Simulation summary

| Crystal | Symmetry | Method | Permittivity at 633 nm (ε1) | Permittivity at 633 nm (ε2) |
|---|---|---|---|---|
| PtPd6Sc2 | Fmmm | r²SCAN | 3.5 | 24 |
| Ru6Ta5Ge | Immm | r²SCAN | 14 | 30 |
| Ni3Cu2Si2 | R-3m | r²SCAN | -1.8 | 13 |
| Zr2Te3 | P21/m | r²SCAN+rVV10 | 6.1 | 9.0 |
| RhPt2Te6 | C2/m | r²SCAN+rVV10 | 9.1 | 19 |
| Zr4ScP5 | I4/mmm | r²SCAN | 1.7 | 7.9 |
| GaAuNbTi | Pmmm | r²SCAN | -0.98 | 16 |
| Ru2Sr2Si2C | C2/m | r²SCAN | 6.1 | 14 |
| Mg3Ag7In2 | I4/mmm | r²SCAN | -1.8 | 16 |
| HfY2As3 | I4/mmm | r²SCAN | 7.4 | 8.1 |
| Zn5Cu6 | Immm | r²SCAN | -18 | 9.4 |
| ZnIr2Sr2 | Immm | r²SCAN | -2.0 | 16 |
| Rh4Cr | I4/m | r²SCAN | -26 | 41 |
| AgNiY4 | F-43m | r²SCAN | 1.9 | 22 |
| CuRh2V | P4/mmm | r²SCAN | -5.5 | 50 |
| Al3CuRu2 | Cmmm | r²SCAN | 2.3 | 18 |
| La2RhZnIn | P21/m | r²SCAN | -0.01 | 19 |
| NbHfY2N4 | P2/m | r²SCAN | -7.1 | 5.9 |
| AuTe2Se | C2/m | r²SCAN+rVV10 | -27 | 19 |
| Au8Pt4Ba | I4/mmm | r²SCAN | -3.8 | 15 |
| pyrochlore Ir2Gd2O7 | - | r²SCAN | 4.3 | 0.04 |
| BiO2 | I41/amd | r²SCAN | 1.6 | 0.33 |
| GaIr3Zr2 | P63/mmc | r²SCAN | -1.4 | 24 |
| Zr2ZnAl | I4/mmm | r²SCAN | -0.47 | 17 |
| Mg3Pt2Ge3 | Cmcm | r²SCAN | -1.2 | 17 |
| CuPdSr3 | P21/m | r²SCAN | -5.5 | 10 |
| Rh7Tm4Ge6 | Im-3m | r²SCAN | 8.7 | 29 |
| Ba2RhPt | Amm2 | r²SCAN | 5.3 | 14 |
| Ni12Ti3Sb | P4/mmm | r²SCAN | -4.1 | 41 |
| Mg3Ti2Al18 | Fd-3m | r²SCAN | -12 | 33 |
| Sr2RhAgN | P4/mmm | r²SCAN | -2.0 | 11 |
| W6Ta5Hf | Immm | r²SCAN | -2.6 | 13 |